[PBEsol+DMFT] tetragonal CoIr9Ru2 (P4/mmm, #123): electronic heat capacity coefficient = 27.64 mJ/(mol K²)
[DFT (r2SCAN)] monoclinic Sc2SrF8 (C2/m, #12): heat capacity at constant volume (50 K) = 32 J/(mol K), heat capacity at constant volume (100 K) = 99 J/(mol K), heat capacity at constant volume (200 K) = 192 J/(mol K), heat capacity at constant volume (298 K) = 231 J/(mol K), heat capacity at constant volume (600 K) = 262 J/(mol K), heat capacity at constant volume (1000 K) = 270 J/(mol K)
[PBEsol+DMFT] In4Co (Ibam): electronic heat capacity coefficient = 6.015 mJ/(mol K²)
[PBEsol+DMFT] monoclinic VMoSeTe3 (C2/m, #12): electronic heat capacity coefficient = 13.098 mJ/(mol K²)
[DFT (r2SCAN)] trigonal IrAgAsO6 (P-31c, #163): heat capacity at constant volume (50 K) = 31.5 J/(mol K), heat capacity at constant volume (100 K) = 70.2 J/(mol K), heat capacity at constant volume (200 K) = 132.3 J/(mol K), heat capacity at constant volume (298 K) = 169.2 J/(mol K), heat capacity at constant volume (600 K) = 207.0 J/(mol K), heat capacity at constant volume (1000 K) = 217.8 J/(mol K)
[DFT (r2SCAN)] tetragonal Pd3CoSc4 (P4/mmm, #123): E_hull = 7 meV atom⁻¹, cohesive energy = 4.91 eV atom⁻¹, DOS(E_F) = 0.51 per eV per atom, band-structure Sommerfeld coefficient γ_band = 9.60 mJ/(mol K²), volumetric mass density = 6.68 g/cm³
[DFT (r2SCAN)] orthorhombic GaMg4Ca (Pmma, #51): E_hull = 36 meV atom⁻¹, cohesive energy = 2.13 eV atom⁻¹, DOS(E_F) = 0.35 per eV per atom, band-structure Sommerfeld coefficient γ_band = 4.86 mJ/(mol K²), volumetric mass density = 2.36 g/cm³
[DFT (r2SCAN)] orthorhombic Sn3Co2Fe (Pmma, #51): E_hull = 141 meV atom⁻¹, cohesive energy = 3.92 eV atom⁻¹, DOS(E_F) = 0.53 per eV per atom, band-structure Sommerfeld coefficient γ_band = 7.50 mJ/(mol K²), volumetric mass density = 8.37 g/cm³, heat of formation with spin-orbit effects included = 0.068 eV atom⁻¹
[PBEsol+DMFT] trigonal ordered Ta0.5Nb0.5S2 (P-3m1, #164), -2% biaxial strain in the (0001) plane: electronic heat capacity coefficient = 6.012 mJ/(mol K²)
[DFT (r2SCAN)] Sb-doped Cu6Sn5 (Sb on 1/10 Sn sites): relative formation volume ΔV_f/V_elements = -6.37 %, enthalpy of formation = -0.0290 eV/atom, signed distance to the convex hull of competing phases (negative if stable) = 0.013 eV/atom
[PBEsol+DMFT] CaRuFeP2 (I-4m2): electronic heat capacity coefficient = 4.745 mJ/(mol K²)
[DFT (r2SCAN)] trigonal InPtPdLa (P-3m1, #164): E_hull = 17 meV atom⁻¹, cohesive energy = 4.98 eV atom⁻¹, DOS(E_F) = 0.48 per eV per atom, band-structure Sommerfeld coefficient γ_band = 4.56 mJ/(mol K²), volumetric mass density = 10.43 g/cm³, heat of formation with spin-orbit effects included = -0.930 eV atom⁻¹
[DFT (r2SCAN)] hexagonal Ta6Ba3Si4O26 (P-62m, #189): heat capacity at constant volume (50 K) = 129 J/(mol K), heat capacity at constant volume (100 K) = 316 J/(mol K), heat capacity at constant volume (200 K) = 566 J/(mol K), heat capacity at constant volume (298 K) = 702 J/(mol K), heat capacity at constant volume (600 K) = 874 J/(mol K), heat capacity at constant volume (1000 K) = 932 J/(mol K)
[DFT (r2SCAN)] monoclinic Zn2Au2AgCu2 (C2/m, #12): E_hull = 41 meV atom⁻¹, cohesive energy = 3.02 eV atom⁻¹, DOS(E_F) = 0.23 per eV per atom, band-structure Sommerfeld coefficient γ_band = 3.85 mJ/(mol K²), volumetric mass density = 12.19 g/cm³, heat of formation with spin-orbit effects included = -0.108 eV atom⁻¹
[DFT (r2SCAN)] orthorhombic ordered W0.5Mo0.5C (Pmm2, #25): E_hull = 1 meV atom⁻¹, cohesive energy = 7.37 eV atom⁻¹, DOS(E_F) = 0.17 per eV per atom, band-structure Sommerfeld coefficient γ_band = 0.82 mJ/(mol K²), volumetric mass density = 12.15 g/cm³, heat of formation with spin-orbit effects included = -0.154 eV atom⁻¹
[DFT (r2SCAN)] monoclinic Al19Co6 (C2/m, #12): E_hull = 9 meV atom⁻¹, cohesive energy = 4.21 eV atom⁻¹, DOS(E_F) = 0.27 per eV per atom, band-structure Sommerfeld coefficient γ_band = 16.0 mJ/(mol K²), volumetric mass density = 4.06 g/cm³
[PET-MAD, harmonic, on a structure that the potential relaxed and DFT didn't] BaAl2ZrO6 (C2/c): upper-to-lower edge frequency ratio of the lowest phonon band gap (machine-learning potential, 1 if no gap) = 1.05, vibrational zero-point energy calculated with a machine learning force field = 73.2 meV atom⁻¹, S_vib (298 K, MLIP) = 182 J/(mol K)
[r2SCAN+rVV10] triclinic LiKI2Br6 (P1, #1): E_hull = 74 meV atom⁻¹, cohesive energy = 2.15 eV atom⁻¹, DOS(E_F) = 0.10 per eV per atom, band-structure Sommerfeld coefficient γ_band = 2.4 mJ/(mol K²), volumetric mass density = 3.83 g/cm³, heat of formation with spin-orbit effects included = -0.719 eV atom⁻¹
[DFT (r2SCAN)] cubic In5Y3O12 (Ia-3d, #230): heat capacity at constant volume (50 K) = 78 J/(mol K), heat capacity at constant volume (100 K) = 192 J/(mol K), heat capacity at constant volume (200 K) = 332 J/(mol K), heat capacity at constant volume (298 K) = 402 J/(mol K), heat capacity at constant volume (600 K) = 470 J/(mol K), heat capacity at constant volume (1000 K) = 488 J/(mol K)
[DFT (r2SCAN)] triclinic SnAlAg (P-1, #2): E_hull = 134 meV atom⁻¹, cohesive energy = 3.14 eV atom⁻¹, DOS(E_F) = 0.36 per eV per atom, band-structure Sommerfeld coefficient γ_band = 2.55 mJ/(mol K²), volumetric mass density = 6.83 g/cm³, heat of formation with spin-orbit effects included = 0.106 eV atom⁻¹
[r2SCAN+rVV10] a-Al–Si–P–O (18.2 at.% Al, 13.2 at.% Si, 4.3 at.% P and 64.3 at.% O) (remark: a learned potential made the glass): S_vib(300 K) = 1.68 k_B per atom, zero-point vibrational energy (ZPVE) = 99.1 meV atom⁻¹
[PBEsol+DMFT] trigonal VZr3P4 (P3m1, #156): electronic heat capacity coefficient = 15.088 mJ/(mol K²)
[DFT (r2SCAN)] monoclinic Ga2Au3Cu4 (C2/m, #12): E_hull = 55 meV atom⁻¹, cohesive energy = 3.57 eV atom⁻¹, DOS(E_F) = 0.26 per eV per atom, band-structure Sommerfeld coefficient γ_band = 5.58 mJ/(mol K²), volumetric mass density = 12.68 g/cm³, heat of formation with spin-orbit effects included = -0.073 eV atom⁻¹
[r2SCAN+rVV10, quasi-harmonic to first order, at constant pressure, with the electrons' part, if any] orthorhombic Be2ZnRb2Te4 (Ibam, #72): heat capacity at constant pressure at 300 K (r2SCAN) = 214.2 J/(mol K)
[DFT (r2SCAN)] tetragonal InZrHf2C (P4/mmm, #123): E_hull = 94 meV atom⁻¹, cohesive energy = 6.26 eV atom⁻¹, DOS(E_F) = 0.46 per eV per atom, band-structure Sommerfeld coefficient γ_band = 5.45 mJ/(mol K²), volumetric mass density = 10.32 g/cm³, heat of formation with spin-orbit effects included = -0.581 eV atom⁻¹
[DFT-PBEsol] TiB (Cmcm): lowest zone-centre optic mode frequency (negative when imaginary) = 313.8 cm-1, mean coefficient of linear thermal expansion at T = 300 K = 5.610 ×10⁻⁶ K⁻¹, Grüneisen coefficient at a temperature of 300 K = 1.277, C_p(300 K) = 36.10 J/(mol K), S(298.15 K) = 27.58 J/(mol K); vs experiment: TiB (Pnma): linear thermal expansion coefficient 8.6 10⁻⁶/K, standard entropy 24.24 J/(mol K) (298 K)
[PBEsol+DMFT] tetragonal Ni2MoHfGe4 (P4mm, #99): electronic heat capacity coefficient = 16.272 mJ/(mol K²)
[r2SCAN+rVV10] a-Hf–La–Si–O (20 at.% Hf, 7.3 at.% La, 7.3 at.% Si and 65.5 at.% O) (remark: a learned potential made the glass): S_vib(300 K) = 2.41 k_B per atom, zero-point vibrational energy (ZPVE) = 72.0 meV atom⁻¹
[PBEsol+DMFT] Co8Pt (I4/mmm), +1% uniaxial strain along [110]: electronic heat capacity coefficient = 114.48 mJ/(mol K²)
[r2SCAN+rVV10] monoclinic NiS6F2 (C2/m, #12): vib. entropy (50 K) = 28.8 J/(mol K), vib. entropy (100 K) = 81.0 J/(mol K), vib. entropy (200 K) = 173.7 J/(mol K), vib. entropy (298 K) = 245.7 J/(mol K), vib. entropy (600 K) = 388.8 J/(mol K), vib. entropy (1000 K) = 500.4 J/(mol K)
[DFT (r2SCAN)] tetragonal Mg4Sr3 (I4/mmm, #139): E_hull = 90 meV atom⁻¹, cohesive energy = 1.75 eV atom⁻¹, DOS(E_F) = 0.72 per eV per atom, band-structure Sommerfeld coefficient γ_band = 11.83 mJ/(mol K²), volumetric mass density = 2.43 g/cm³
[DFT (r2SCAN)] cubic InCu4Mn (F-43m, #216): E_hull = 0.0 meV atom⁻¹, cohesive energy = 3.59 eV atom⁻¹, DOS(E_F) = 0.30 per eV per atom, band-structure Sommerfeld coefficient γ_band = 4.26 mJ/(mol K²), volumetric mass density = 8.53 g/cm³